Calculated properties

- KCdI2Br [P4/mmm, No. 123]: PET-MAD-S 1.6 (machine-learned potential) unit cell volume (Z = 1) 192.2 Å³
- WSTe [P3m1, No. 156]: r²SCAN+rVV10 unit cell volume (Z = 2) 129.0 Å³, volume per atom 21.50 Å³
- LaYAuZn [P4mm, No. 99]: N12 unit cell volume (4 atoms) 96.56 Å³
- Y2ScPd5Al2 [P4/mbm, No. 127]: DFT-r2SCAN unit cell volume 364.8 Å³, number of atoms in the cell 20, volume per atom 18.24 Å³
- AuAsO4 [I-4, No. 82]: PET-MAD-S 1.6 (machine-learned potential) unit cell volume (Z = 2) 161.6 Å³
- Tl2Ru2O7 pyrochlore: DFT-r2SCAN unit cell volume (88 atoms) 1067 Å³
- B2NP [Pmma, No. 51]: rev-vdW-DF2 unit cell volume (8 atoms) 96.43 Å³
- CaPd2Ge2 [I4/mmm, No. 139]: DFT (LDA) unit cell volume 178.5 Å³, number of formula units Z 2
- CeIrAl4Ga2 [P4/mmm, No. 123]: r²SCAN-L unit cell volume 146.1 Å³, number of atoms in the cell 8
- HfMo3S5Te3 [P3m1]: rVV10 unit cell volume (12 atoms) 263.4 Å³, volume per atom 21.95 Å³
- NiTh3N2 [Cmcm, No. 63]: DFT-r2SCAN unit cell volume (Z = 4) 443.8 Å³
- Mg2Zn2NiO5 [R-3m, No. 166]: r²SCAN+U unit cell volume (hexagonal axes, 30 atoms) 283.2 Å³
- 2H-WTe2 [P63/mmc]: rev-vdW-DF2 unit cell volume 152.8 Å³, number of formula units Z 2
- CeIr2P2 [P4/nmm, No. 129]: DFT-PBEsol unit cell volume 161.2 Å³, number of atoms in the cell 10
- Ag9Al5Cd [R3, No. 146]: DFT-HSE06 unit cell volume (hexagonal axes) 846.3 Å³, number of formula units Z 3
- face-centered cubic Ar: r²SCAN+rVV10 unit cell volume 137.8 Å³, number of atoms in the cell 4
- β-Ga2O3 [C2/m, No. 12]: GFN1-xTB (tight binding) unit cell volume (20 atoms) 223.6 Å³
- TaPd3 [Pmmn, No. 59]: DFT-PBEsol unit cell volume 119.6 Å³, number of atoms in the cell 8
- Ag4TiSe4 [I-42m, No. 121]: DFT-r2SCAN unit cell volume 448.4 Å³, number of atoms in the cell 18
- α-Fe: MACE-MPA-0 (machine-learned potential) unit cell volume 23.80 Å³, number of atoms in the cell 2
- L12 WCo3: EAM (force field) unit cell volume 49.01 Å³, number of atoms in the cell 4, volume per atom 12.25 Å³
- NiCuIn [P3m1, No. 156]: SevenNet-l3i5 (machine-learned potential) unit cell volume (6 atoms) 87.14 Å³
- Ga3Al2N2As3 [R3m, No. 160]: DFT-HSE06 unit cell volume (hexagonal axes, 30 atoms) 538.1 Å³, volume per atom 17.94 Å³
- Sn6SiO8 [F-43m, No. 216]: DFT-r2SCAN unit cell volume (60 atoms) 1111 Å³
- La6Pd13Zn4 [Im-3m]: DFT-r2SCAN unit cell volume (46 atoms) 916.3 Å³
- SnSb2Te4 [R-3m, No. 166]: optB86b-vdW unit cell volume (hexagonal axes) 679.4 Å³, number of formula units Z 3
- YScIr [Pnma, No. 62]: DFT-r2SCAN unit cell volume 263.6 Å³, number of formula units Z 4
- Nb3W2Mo [P2/m, No. 10]: DFT-HSE06 unit cell volume 99.55 Å³, number of atoms in the cell 6
- TiPd2In [Fm-3m, No. 225]: PET-OMat-S (machine-learned potential) unit cell volume (16 atoms) 269.1 Å³
- Ba2TaPbO6 [P4/mmm, No. 123]: DFT-PBEsol unit cell volume (10 atoms) 152.3 Å³
- HgTiO3 [R3c, No. 161]: DFT-HSE06 unit cell volume (hexagonal axes) 343.8 Å³, number of atoms in the cell 30
- Ga3AlN3As [P3m1]: DFT-PBEsol unit cell volume 107.7 Å³, number of atoms in the cell 8